Calculated properties

formula & functional & remark & result \\
\hline
amorphous BDyO3 on GaN & r2SCAN with hybrid band edges & a learned potential made the glass; this method failed a lab check: barrier for electrons; 4f levels left out & electron barrier 2.566 eV \\
YRh$_{2}$/6H-SiC(0001) Schottky junction & r2SCAN with HSE06 band edges & this method failed its lab check & electron barrier 1.23 eV; hole barrier 1.68 eV \\